DFT results

When tetragonal Cu₂CdGeSe₄ (001) (terminated by half a layer of Cu over 2 Se) is calculated with r2SCAN, the outer atoms move out from slab middle (Cu) is -1.15 Å.
We ran MS1 on Ag₈Al₃ in No. 12 and found that its formation energy is -0.15 eV per atom.
When rutile TaO₂ is calculated with LDA, the density of states within about 0.2 eV of the Fermi level is 0.403 states/eV per atom.
We ran r²SCAN+rVV10 with HSE06 band edges on the monoclinic Cu₂SiS₃(010)/rock-salt lithium iodide (110) interface, lattice match 2 and found that its valence offset (film less substrate) is 0.866 eV and its conduction offset (film less substrate) is -1.59 eV.
When Mn₂AlZn in No. 123 is calculated with PBEsol+DMFT, the computed band gap is 0.00 eV.
When Y₂Hf₂O₅S₂ in No. 139 is calculated with r2SCAN, the nearest neighbours (Hf–O) is 1.94 Å, the nearest neighbours (Y–O) is 2.49 Å and the nearest neighbours (Y–S) is 2.86 Å.
We ran r2SCAN on AgTiTeO6 in C2/c (at 600 K) and found that its median free path (heat carriers) is 16 nm, its median speed (heat carriers) is 2.5 km/s and its median lifetime (heat carriers) is 6.4 ps.
When electrons in Cs2PdSb2 in Cmcm is calculated with r²SCAN + SOC (remark: The undoped crystal's own electrons and holes change the coefficient by 10 μV/K or more up to 10¹⁹ per cm³ at 900 K, and the second set's often at heavier doping and lower temperature too. Those values hang on the gap, and on giving electrons and holes the same relaxation time. HSE06 gives these bands a gap of 1.23 eV), the Seebeck coefficient at 900 K (doping 1e+18 per cm³) is -454 μV/K, the Seebeck coefficient at 900 K (doping 1e+19 per cm³) is -507 μV/K, the Seebeck coefficient at 900 K (doping 1e+20 per cm³) is -323 μV/K and the Seebeck coefficient at 900 K (doping 1e+21 per cm³) is -137 μV/K.
When LaAgGa3 in I-4m2 is calculated with r2SCAN (remark: metallic, and in good metals electrons carry most of the heat), the bulk over shear modulus is 1.80, the longitudinal sound speed is 4.38 km/s, the transverse sound speed is 2.47 km/s, the mean sound speed is 2.75 km/s, the Debye temperature is 300 K and the minimum lattice thermal conductivity is 0.69 W/(m K).
We ran PBEsol on β-ZrSi (+2.4% [010] uniaxial strain) and found that its lowest optical phonon at the zone centre (negative if imaginary) is 157.1 cm⁻¹.
We ran r2SCAN on CaCuGeO₄·H₂O in No. 14 (calculated at 600 K) and found that its lattice thermal conductivity (a) is 2.7 W/(m K), its lattice thermal conductivity (b) is 2.8 W/(m K) and its lattice thermal conductivity (c) is 2.7 W/(m K).
We ran r2SCAN on CoGe2 in Cmce and found that its shear modulus is 78.4 GPa, its Young's modulus is 199 GPa, its Poisson ratio is 0.27, its density is 8.00 g/cm³, its hydrostatic bulk modulus is 145 GPa and its universal anisotropy index is 0.03. In the lab, CoGe2 (face-centered orthorhombic) shows a density of 7.5 g/cm³.
We ran r²SCAN with HSE06 band edges on a Li atom occupying a Zn lattice site (Li_Zn) in Mg₂ZnSeS₂ in No. 36 (in the growth limit that most favours this defect) (remark: further charges may be stable) and found that its formation energy with Fermi level at valence band top (charge +1) is 1.75 eV, its formation energy with Fermi level at valence band top (charge 0) is 0.90 eV and its formation energy with Fermi level at valence band top (charge -1) is 2.03 eV.
We ran r2SCAN on a neutral Ga vacancy (V_Ga) in CuAu-ordered GaAs₀.₅P₀.₅ in No. 115 (Ga-rich regime) and found that its unrelaxed formation energy is 4.51 eV.
When cubic Li₂AgSb(110) on top of cubic gallium nitride (110) is calculated with r²SCAN+rVV10, the work of separation is 1.30 J/m², the shortest distance across is 1.91 Å and the interface dipole is -0.18 eV.
When AlSiTe in No. 166 is calculated with rev-vdW-DF2, the computed band gap is 0.87 eV.
When the 155Gd nuclear gamma resonance (NGR) spectrum of LiCaGdSe₃ in No. 12 is calculated with r2SCAN, the isomer shift against a source in SmPd3 (Gd) is 0.51 mm/s, the quadrupole coupling (Gd) is 0.26 mm/s, the field gradient Vzz (Gd) is 0.59 ×10²¹ V/m² and the field gradient's asymmetry (Gd) is 0.41.
We ran r2SCAN on Ca8Sb4H2O in I4/mmm and found that its distance to the next valence band is 0.11 eV.
We ran r2SCAN on NiRuIr₆ in No. 123 (remark: metallic, and in good metals electrons carry most of the heat) and found that its bulk over shear modulus is 1.63, its longitudinal sound speed is 5.61 km/s, its transverse sound speed is 3.26 km/s, its mean sound speed is 3.62 km/s, its Debye temperature is 449 K and its minimum lattice thermal conductivity is 1.2 W/(m K).
When Fr₄HgAs₂ in No. 166 is calculated with r²SCAN+rVV10, the nearest neighbours (Hg–As) is 2.49 Å and the nearest neighbours (Fr–As) is 3.61 Å.
When a-HfSiO₄ with a crystalline Hf₃TaC₄ metal gate, with 7 O/nm² at the interface is calculated with r²SCAN with HSE06 band edges (remark: a learned potential made the glass; doubtful), the hole barrier is 4.677 eV.
We ran r²SCAN+rVV10 with HSE06 band edges on the trigonal praseodymium oxysulfide (011̄1)/cubic germanium(100) interface, lattice match 2 (remark: 4f levels left out) and found that its valence offset (film less substrate) is -2.97 eV and its conduction offset (film less substrate) is 0.235 eV.
When SrAu₂Ga₂ in No. 129 is calculated with r2SCAN, the unscreened plasma energy of free electrons is 5.23 eV, the least unscreened plasma energy over polarisations is 3.75 eV, the lowest plasmon is 11.73 eV, the plasmonic quality −ε1/ε2 at 633 nm is 0.73, the sunlight absorbed by an opaque piece is 30 % and the daylight through a 10 nm film is 26 %.
We ran r2SCAN on AgSeO₃ in No. 11 (under biaxial strain of +1.5% in the (001) plane) and found that its lowest optical phonon at the zone centre (negative if imaginary) is -165.8 cm⁻¹.